Simulation summary

Task: estimate the r2SCAN+rVV10 result for Ag2SnTe3 (Fddd).
Answer: total magnetic moment per formula unit 0.00 μB